Compound  Symmetry  Method  Result
rhombohedral SrGe2P2  R-3m  r²SCAN+rVV10  conventional cell volume (hexagonal axes, 15 atoms) 327.6 Å³
tetragonal TlF  P4/nmm  r²SCAN+rVV10  conventional cell volume 81.76 Å³; number of formula units Z 2